Computed values

Within DFT (PBEsol), Ce1 O4 Th1 (space group No. 166) is found to have a unit cell volume (hexagonal axes) of 247.0 Å³ and a number of formula units Z of 3.
Gd3 Ir1 (space group No. 62) was studied in r2SCAN meta-GGA, where its unit cell volume equals 448.0 Å³ and its number of atoms in the cell equals 16.
Within DFT (PBEsol), Hf2 N6 V1 Zr3 (space group No. 5) is found to have a unit cell volume of 268.6 Å³ and a number of atoms in the cell of 24.
Within DFT (PBE), Al1 Ga5 N4 P2 (space group No. 156) is found to have a unit cell volume of 172.0 Å³ and a number of formula units Z of 1.
Within PET-MAD-S 1.6 (machine-learned potential), Ba2 Br2 Mg1 S2 (space group No. 69) is found to have a unit cell volume (Z = 4) of 823.5 Å³.
Sb5 Ti1 Y4 (space group No. 87) was studied in r2SCAN meta-GGA, where its unit cell volume (20 atoms) equals 563.5 Å³.
Within MACE-MPA-0 (machine-learned potential), BaPbTiSnO6 (space group F-43m) is found to have a unit cell volume (Z = 4) of 540.3 Å³.
As1 In3 S6 (space group No. 5) was studied in r2SCAN+rVV10, where its unit cell volume (Z = 4) equals 883.2 Å³.
Within TPSS, Cd3SSeTe (space group P3m1) is found to have a unit cell volume (6 atoms) of 182.8 Å³ and a volume per atom of 30.46 Å³.
Within SevenNet-0 (machine-learned potential), Co4 Sc1 Zr1 (space group No. 216) is found to have a unit cell volume (Z = 4) of 325.9 Å³ and a volume per atom of 13.58 Å³.
Co1 Nb1 Pb1 (space group No. 216) was studied in r2SCAN meta-GGA, where its unit cell volume equals 217.9 Å³ and its number of atoms in the cell equals 12.
Within r2SCAN+rVV10, Cu1 I2 K4 O2 (space group No. 72) is found to have a unit cell volume of 1034 Å³, a number of formula units Z of 4 and a volume per atom of 28.71 Å³.
Within DFT (PBE), Ru6PbGe (space group P-6m2) is found to have a unit cell volume of 121.0 Å³, a number of atoms in the cell of 8 and a volume per atom of 15.12 Å³.
Within r2SCAN meta-GGA, Ca2 Mg2 Zn1 (space group No. 36) is found to have a unit cell volume of 537.4 Å³ and a number of formula units Z of 4.
Au1 Y3 Zn2 (space group No. 164) was studied in DFT (PBEsol), where its unit cell volume equals 132.2 Å³ and its number of atoms in the cell equals 6.
Mn5 O8 (space group No. 12) was studied in r2SCAN+U, where its unit cell volume equals 273.3 Å³ and its number of atoms in the cell equals 26.